* Al2Cu3Pt3 in #47: DFT-r2SCAN DOS(EF) 0.22 per eV per atom
* Ca2Ga3Ir4Mg in #115: DFT-r2SCAN DOS(EF) 0.31 per eV per atom
* CaPt2Sn4 in #62: DFT-r2SCAN DOS(EF) 0.42 per eV per atom
* P2Pd8Si in #12: DFT-r2SCAN DOS(EF) 0.35 per eV per atom
* AgGa2Zr2 in #127: DFT-r2SCAN DOS(EF) 0.53 per eV per atom
* GeNi2Rh in #4: DFT-r2SCAN DOS(EF) 0.83 per eV per atom
* Al2AuLa in #63: DFT-r2SCAN DOS(EF) 0.22 per eV per atom
* B4MnTi in #191: DFT-r2SCAN DOS(EF) 0.13 per eV per atom
* CdEr2Ge2 in #127: DFT-r2SCAN DOS(EF) 0.27 per eV per atom
* Au3CoY4 in #123: DFT-r2SCAN DOS(EF) 0.55 per eV per atom
* DyPdTl in #189: DFT-r2SCAN DOS(EF) 0.76 per eV per atom
* HfLiPd6 in #123: DFT-r2SCAN DOS(EF) 0.83 per eV per atom
* MgRu6Si5 in Immm: DFT-r2SCAN DOS(EF) 0.21 per eV per atom
* Ba6Pd3Rh in #14: DFT-r2SCAN DOS(EF) 0.60 per eV per atom
* GeLa2Pd4Sn3 in #115: DFT-r2SCAN DOS(EF) 0.54 per eV per atom
* SnY2 in #189: DFT-r2SCAN DOS(EF) 0.35 per eV per atom